{"formula": "GaSe", "case": "two-dimensional crystal, parallel-stacked bilayer, Se on top of Se", "xc": "r2SCAN+D3(BJ)", "adhesion energy between the two layers [J/m²]": 0.165}
{"formula": "CuRh₂Ca₂Si₃", "sg": "No. 38", "xc": "DFT (r2SCAN)", "bulk modulus B [GPa]": 113}
{"formula": "Zr4NiRu3", "sg": "Pmmm", "case": "99Ru Mössbauer spectrum", "xc": "DFT (r2SCAN)", "average isomer shift relative to Ru metal [mm/s]": 0.01}
{"formula": "SnHgCu₂Te₂S₂", "sg": "No. 5", "xc": "r2SCAN+rVV10", "DOS at E_F [per eV per atom]": 0.003}
{"formula": "Zr2VAg", "sg": "P4/mmm", "xc": "DFT (r2SCAN)", "hyperbolic bandwidth [eV]": 0.00, "average interband ε₂ between 800 and 2500 nm": 36}
{"formula": "Bi₂InBaCs₂", "sg": "No. 26", "xc": "r2SCAN+rVV10", "average volume per atom [A^3/atom]": 41.9}
{"formula": "SrCoO3", "sg": "R-3m", "xc": "r2SCAN+U", "Sr 4d partial density of states at the Fermi level per eV per Sr atom": 0.008, "Co 3d partial density of states at the Fermi level per eV per Co atom": 0.29, "O 2p partial density of states at the Fermi level per eV per O atom": 0.29}
{"formula": "InSbO₃", "sg": "No. 148", "xc": "r2SCAN+rVV10 shifted to the HSE06 gap", "direct absorption onset at α = 1 μm⁻¹ [eV]": 4.27, "calculated E_onset − E_g [eV]": 0.06, "direct absorption onset at α = 10 μm⁻¹ [eV]": 4.35, "589 nm absorption coefficient due to k-conserving transitions [per μm]": 0.00, "ideal solar cell efficiency for a 0.5 μm thick absorber with direct absorption only [%]": 0.0}
{"formula": "MgCrPuO6", "sg": "P-31c", "xc": "r2SCAN+U", "spin splitting between the valence band edges [eV]": 0.99, "CBM offset between the two spin channels [eV]": 1.08}
{"formula": "TaCsS₃", "sg": "No. 36", "xc": "r2SCAN+rVV10", "magnetic moment per atom [μ_B/atom]": 0.00}
{"formula": "InCu₄Ca", "sg": "No. 216", "xc": "DFT (r2SCAN)", "average DOS within approximately ±0.2 eV of the Fermi level [states/eV per atom]": 0.453}
{"formula": "C₄H₆ClLiO₆", "sg": "No. 2", "xc": "r2SCAN+rVV10", "main component V_zz of the EFG tensor at Li [×10²¹ V/m²]": 0.04, "EFG asymmetry parameter η at the Li site": 0.87, "Li NQCC (absolute value) [MHz]": 0.039, "highest nuclear quadrupole resonance frequency of lithium [MHz]": 0.022, "main component V_zz of the EFG tensor at Cl [×10²¹ V/m²]": -1.62, "EFG asymmetry parameter η at the Cl site": 0.90}
{"formula": "Sn₃Ba₂Ge₂", "sg": "No. 12", "xc": "DFT (r2SCAN)", "mean Bader effective charge Q_B of Ba [e]": 1.25, "mean Bader effective charge Q_B of Sn [e]": -0.36, "mean Bader effective charge Q_B of Ge [e]": -0.70}
{"formula": "HgMg₂S₃", "sg": "No. 43", "case": "La dopant on a Hg site", "xc": "hybrid DFT (HSE06)", "(0/+) level relative to the valence band maximum [eV]": 2.70, "(0/+) level's depth below the conduction band minimum [eV]": 0.04}
{"formula": "Cd₆SeTe₅", "sg": "No. 1", "case": "neutral vacant Te site (site 4 of 5), 24-atom host supercell", "xc": "hybrid DFT (HSE06)", "calculated widest gap in the density of states around E_F [eV]": 1.513, "calculated energy of the lowest unoccupied state relative to the highest occupied state [eV]": 1.513}
{"formula": "Sr5InAl8", "sg": "R-3m", "xc": "DFT (r2SCAN)", "NN Al–Al separation [Å]": 2.70, "shortest In–Al distance [Å]": 3.01, "shortest Sr–Al distance [Å]": 3.32}
{"formula": "Ti4OS8Cl6", "sg": "C2/c", "xc": "r2SCAN+rVV10", "energy above the convex hull [meV/atom]": 0.0, "cohesive energy (E_coh) [eV/atom]": 4.41, "crystal density [g cm⁻³]": 2.53}
{"formula": "HfRu₂Si", "sg": "No. 225", "case": "Al dopant on a Si site", "xc": "r2SCAN with HSE06 band edges", "remark": "Its formation energy is below zero at every Fermi level, so either the crystal takes up this defect in bulk, or a competing phase that would limit it isn't listed", "(-/0) level relative to the valence band maximum [eV]": 0.00, "(-/0) level's depth below the conduction band minimum [eV]": 0.84}
{"formula": "Al₄Ni₂HfSc", "sg": "No. 38", "xc": "DFT (r2SCAN)", "perceptual lightness L*": 78, "CIE 1976 a* coordinate": 0.00, "b* coordinate in CIELAB colour space": 6, "CIELAB chroma C*": 6}
{"formula": "zircon-type ZrSiO₄ (100)/cubic GeTe (110)", "xc": "r2SCAN+rVV10 with HSE06 band edges", "E_v(ZrSiO₄) - E_v(GeTe) [eV]": -4.59, "E_c(ZrSiO₄) - E_c(GeTe) [eV]": 1.61}
{"formula": "melt-quenched amorphous HfO₂–Nb₂O₅–Al₂O₃–La₂O₃ (68.4 mol% HfO₂, 15.1 mol% Nb₂O₅, 9.2 mol% Al₂O₃, 7.2 mol% La₂O₃)", "xc": "r2SCAN+rVV10", "remark": "a learned potential made the glass; this method failed its lab check; its conductivities tend to be low", "κ_AF(300 K) [W/m·K]": 0.789, "coefficient of thermal diffusivity at 300 K [mm²/s]": 0.327}
{"formula": "CmVO4", "sg": "I41/amd", "xc": "r2SCAN+U", "calculated direct gap E_g^dir [eV]": 2.72}
{"formula": "Ce3Os", "sg": "Pnma", "xc": "DFT (r2SCAN)", "shear modulus G [GPa]": 15, "Young modulus [GPa]": 40}
{"formula": "Rb2K2BeAsP", "sg": "R3m", "xc": "DFT (r2SCAN)", "calculated smallest direct gap [eV]": 1.314}
{"formula": "alpha-BaSnP₂O₈", "case": "H interstitial", "xc": "hybrid DFT (HSE06)", "(-/+) level relative to the valence band maximum [eV]": 4.46, "(-/+) level's depth below the conduction band minimum [eV]": 1.48}
{"formula": "RhSr₃NaO₆", "sg": "No. 167", "xc": "DFT (r2SCAN)", "saturation magnetic polarisation J_s [T]": 0.15, "spin polarization at the Fermi level [%]": -100}
{"formula": "AgRuHfY", "sg": "No. 99", "xc": "r2SCAN+SOC", "average volume per atom [A^3/atom]": 20.0}
{"formula": "C₁₇H₁₅NO₄S", "sg": "No. 2", "xc": "r2SCAN+rVV10 shifted to the HSE06 gap", "refractive index extrapolated to infinite wavelength": 1.79, "high-frequency dielectric constant": 3.20, "refractive index n (λ = 589 nm)": 1.84, "double refraction at long wavelengths": 0.224, "optical birefringence at 589 nm": 0.258, "Abbe number V_d": 21}
{"formula": "Mg8Zn3GaSe12", "sg": "Cm", "case": "(311) surface", "xc": "DFT (r2SCAN)", "surface energy γ [J/m²]": 0.44}
{"formula": "Ga₂Ti₅C₃", "sg": "No. 166", "case": "(10-11) facet, outermost layer Ga, subsurface Ti, Ti, C, C and Ti", "xc": "DFT (r2SCAN)", "E_vac − E_F [eV]": 3.90}
{"formula": "Sn5(BF4)F9", "sg": "P21/c", "case": "Ge on B's site", "xc": "r2SCAN+rVV10 with HSE06 band edges", "number of unpaired electrons in the +1 charge state": 0.00, "number of unpaired electrons in the 0 charge state": 1, "number of unpaired electrons in the -1 charge state": 0.00}
{"formula": "I4/mmm Sr2ZnN2(001) on Pnma CaH2(011)", "xc": "r2SCAN+rVV10", "work of interfacial separation [J/m²]": 0.892, "closest atomic contact across the interface [Å]": 2.33, "dipole-induced potential shift at the interface [eV]": -2.01}